Computed values

DFT-PBEsol gives In<sub>6</sub>GaAs<sub>3</sub>Sb<sub>4</sub> (Cm, no. 8) a cell volume of 863.8 Å³ and a number of formula units Z of 2.
DFT-r2SCAN predicts that WSbS<sub>5</sub> (C2/c, no. 15) has a unit cell volume (28 atoms) of 650.9 Å³ and a volume per atom of 23.25 Å³.
SevenNet-0 (machine-learned potential) predicts that CsAgCdTe2 (I-4m2) has a unit cell volume of 358.8 Å³ and a number of atoms in the cell of 10.
DFT-r2SCAN predicts that fluorite-type gold dialuminide has a unit cell volume of 217.3 Å³, a number of atoms in the cell of 12 and a volume per atom of 18.11 Å³.
DFT-PBEsol predicts that La<sub>3</sub>Cu<sub>3</sub>P<sub>4</sub> (I-43d, no. 220) has a unit cell volume (Z = 4) of 756.0 Å³.
DFT-HSE06 predicts that TbCrO3 (Pnma) has a cell volume (Z = 4) of 218.8 Å³.
DFT (LDA) predicts that Pb<sub>2</sub>SnS<sub>3</sub> (P-3m1, no. 164) has a unit cell volume of 145.5 Å³ and a number of atoms in the cell of 6.
DFT-PBEsol predicts that Ag2InAlS2Se2 (C2) has a volume of the conventional unit cell (16 atoms) of 381.1 Å³ and a volume per atom of 23.82 Å³.